Computed values

Within r²SCAN, Ag6 Ga12 In1 (space group R-3m, rhombohedral) is found to have a unit cell volume (hexagonal axes, 57 atoms) of 1073 Å³ and a volume per atom of 18.82 Å³.